Computed values

Compound, Symmetry, Method, Cell volume (Z = 1) [Å³]
CuAlTe2, Pmm2, MACE-MPA-0 (machine-learned potential), 113.1